First-principles data

| Compound | Symmetry | Functional | Remark | Result |
|---|---|---|---|---|
| CaCl2·2H2O | Pbcn | r2SCAN+rVV10 | - | unit cell volume (36 atoms) 506.9 Å³ |
| Ge₂Sb₂O | Cmc2₁ | HSE06 | - | unit cell volume (Z = 4) 524.0 Å³ |
| Ruddlesden–Popper Zr₂Ba₃O₇ | - | r2SCAN | - | unit cell volume 386.1 Å³; number of formula units Z 2 |
| In₂AgKTe₄ | I4̄ | r2SCAN+rVV10 | - | unit cell volume 564.3 Å³; number of atoms in the cell 16 |
| NbTi₃CN₃ | Amm2 | r2SCAN | - | unit cell volume 159.5 Å³; number of atoms in the cell 16 |
| lead titanate | R3m | PBE | - | cell volume (hexagonal axes) 195.3 Å³; number of atoms in the cell 15; volume per atom 13.02 Å³ |
| TiAs₂O₆ClF | P3 | LDA | doubtful: it relaxed to a cell whose proportions differ from the given one's by over 8% | unit cell volume (11 atoms) 164.7 Å³; volume per atom 14.98 Å³ |
| Co2Ga3 | P-3m1 | PBEsol | - | cell volume 67.30 Å³; number of atoms in the cell 5 |
| TaLaN₂O | Fmmm | HSE06 | - | conventional cell volume 520.2 Å³; number of atoms in the cell 40; volume per atom 13.01 Å³ |
| Ga₂MnMgN₄ | Pmn2₁ | r2SCAN | - | cell volume V (16 atoms) 185.9 Å³ |
| Cd₂Hg₂S₃Se | P3m1 | PBE+D3 | - | unit cell volume 213.1 Å³; number of formula units Z 1 |
| ZrWSi4 | F222 | PET-MAD-S 1.6 (machine-learned potential) | - | unit cell volume (Z = 4) 353.3 Å³ |
| ordered K₀.₄Na₀.₆Br | C2/m | SevenNet-l3i5+D3(BJ) (machine-learned potential) | - | volume of the conventional unit cell 601.6 Å³; number of atoms in the cell 20 |
| InSbSe | Cm | r2SCAN+rVV10 | - | cell volume (12 atoms) 403.8 Å³ |
| NaCs₂AsBr₂Cl₄ | I4/mmm | WC | - | cell volume (Z = 2) 592.4 Å³; volume per atom 29.62 Å³ |
| GaInSb₂ | P3m1 | PET-OMAD-S (machine-learned potential) | - | unit cell volume 126.1 Å³; number of formula units Z 1; volume per atom 31.53 Å³ |
| InFe₂Ti₃ | P4/mmm | HSE06 | - | volume of the unit cell (Z = 1) 88.64 Å³ |
| monoclinic perovskite bismuth manganite | C2/c | HSE06+D3 | - | conventional cell volume (40 atoms) 482.4 Å³; volume per atom 12.06 Å³ |
| Ni₃Pt₆WMo₂ | Cmmm | r2SCAN | - | volume of the unit cell (24 atoms) 338.0 Å³; volume per atom 14.08 Å³ |
| GaNiHf₄ | P4/mcc | PBEsol | - | unit-cell volume (12 atoms) 219.1 Å³ |
| strontium stannate | P4/mbm | rigid-ion Morse (force field) | - | unit cell volume (Z = 2) 133.9 Å³ |
| LaCu3O6 | P21/m | r2SCAN | - | volume of the unit cell 242.2 Å³; number of atoms in the cell 20; volume per atom 12.11 Å³ |
| MgCs₂I₂Cl₂ | I4/mmm | HSE06 | - | unit-cell volume (Z = 2) 531.5 Å³ |
| β-diniobium nitride | - | r2SCAN | - | unit cell volume (9 atoms) 121.2 Å³; volume per atom 13.47 Å³ |
| InGa5B2Sb8 | R3m | MACE-MPA-0+D3(BJ) (machine-learned potential) | - | cell volume V (hexagonal axes) 1275 Å³; number of formula units Z 3 |
| BaTl₂S₂ | R3̄m | r2SCAN | - | volume of the conventional unit cell (hexagonal axes) 481.1 Å³; number of atoms in the cell 15; volume per atom 32.07 Å³ |
| BaRbCO₃F | P6̄m2 | r2SCAN+D3(BJ) | - | volume of the conventional unit cell 132.0 Å³; number of atoms in the cell 7 |
| CdRb₂GeSe₄ | I4̄2m | optB88-vdW | - | unit cell volume (16 atoms) 474.5 Å³; volume per atom 29.66 Å³ |
| NaKGeAs₂ | Ima2 | LDA | - | cell volume (Z = 4) 535.5 Å³ |
| PtSeO₃ | C2/m | r2SCAN+rVV10 | - | volume of the conventional unit cell 282.2 Å³; number of formula units Z 4 |
| Cu₃S₂ | R32 | PET-MAD-S 1.6 (machine-learned potential) | - | unit-cell volume (hexagonal axes) 225.3 Å³; number of formula units Z 3 |
| ZrBa₆Se₅S₃ | Fmm2 | r2SCAN | - | conventional cell volume (Z = 4) 2140 Å³ |